Within r²SCAN, quasi-harmonic to first order, at constant pressure, with the electrons' part, if any, tetragonal GaS<sub>4</sub>ScZn (space group I-4) is found to have a r2SCAN isobaric heat capacity at 300 K of 156.8 J/(mol K).

In2TiO5 (space group Pnma) was studied in r²SCAN, quasi-harmonic to first order, at constant pressure, with the electrons' part, if any, where its r2SCAN isobaric heat capacity at 300 K equals 156.8 J/(mol K).

orthorhombic Al<sub>2</sub>MnNi (space group Pmma) was studied in r²SCAN, quasi-harmonic to first order, at constant pressure, with the electrons' part, if any, where its r2SCAN isobaric heat capacity at 300 K equals 91.6 J/(mol K).

Within r²SCAN, quasi-harmonic to first order, at constant pressure, with the electrons' part, if any, tetragonal MoNTa (space group P4/nmm) is found to have a r2SCAN isobaric heat capacity at 300 K of 62.4 J/(mol K).

Within r²SCAN, quasi-harmonic to first order, at constant pressure, with the electrons' part, if any, orthorhombic NiSi<sub>2</sub>Zr (space group Cmcm) is found to have a r2SCAN isobaric heat capacity at 300 K of 88.0 J/(mol K).

Within r²SCAN, quasi-harmonic to first order, at constant pressure, with the electrons' part, if any, rhombohedral SbSeY<sub>2</sub> (space group R-3m) is found to have a r2SCAN isobaric heat capacity at 300 K of 99.2 J/(mol K).

orthorhombic Ge<sub>5</sub>Y<sub>3</sub> was studied in r²SCAN, quasi-harmonic to first order, at constant pressure, with the electrons' part, if any, where its r2SCAN isobaric heat capacity at 300 K equals 197.6 J/(mol K).

Within r²SCAN, quasi-harmonic to first order, at constant pressure, with the electrons' part, if any, orthorhombic CoO<sub>2</sub> (space group Pnnm) is found to have a r2SCAN isobaric heat capacity at 300 K of 50.7 J/(mol K).

Within r²SCAN+rVV10, quasi-harmonic to first order, at constant pressure, with the electrons' part, if any, cubic BiNa<sub>3</sub> (space group Fm-3m) is found to have a r2SCAN isobaric heat capacity at 300 K of 104.4 J/(mol K).

Within r²SCAN, quasi-harmonic to first order, at constant pressure, with the electrons' part, if any, Ca2Pt3O8 (space group R-3m) is found to have a r2SCAN isobaric heat capacity at 300 K of 242 J/(mol K).

Ga3Si6P3N16 (space group P1) was studied in r²SCAN, quasi-harmonic to first order, at constant pressure, with the electrons' part, if any, where its r2SCAN isobaric heat capacity at 300 K equals 392 J/(mol K).

Within r²SCAN, quasi-harmonic to first order, at constant pressure, with the electrons' part, if any, Sr2RuH6 (space group Fm-3m) is found to have a r2SCAN isobaric heat capacity at 300 K of 116.1 J/(mol K).